r2SCAN shifted to the HSE06 gap run on RaBeH₄ (Ama2) finished: onset of direct absorption at 1 per μm = 4.82 eV, calculated onset above band gap = 0.09 eV, onset of direct absorption at 10 per μm = 5.37 eV, direct absorption at 589 nm = 0.00 per μm, efficiency of an ideal solar cell 0.5 μm thick by direct absorption = 0.0 %
r2SCAN+rVV10 shifted to the HSE06 gap run on PdN₂F₂ (C2/m) finished: onset of direct absorption at 1 per μm = 3.29 eV, calculated onset above band gap = 0.25 eV, onset of direct absorption at 10 per μm = 3.29 eV, direct absorption at 589 nm = 0.00 per μm, efficiency of an ideal solar cell 0.5 μm thick by direct absorption = 2.1 %